Simulation summary

Within r2SCAN+rVV10 shifted to the HSE06 gap, BaRbS₄V [No. 11] is found to have a refractive index at long wavelengths of 2.30, an electronic permittivity of 5.27, a refractive index at 589 nm of 2.52, a birefringence at long wavelengths of 0.115, a birefringence at 589 nm of 0.178 and an onset of direct absorption at 1 per μm of 2.66 eV. CuF₆KRb [No. 149] was studied in r2SCAN shifted to the HSE06 gap, where its refractive index at long wavelengths equals 1.57, its electronic permittivity equals 2.47, its refractive index at 589 nm equals 1.82, its birefringence at long wavelengths equals 0.017, its birefringence at 589 nm equals 0.215 and its onset of direct absorption at 1 per μm equals 2.07 eV.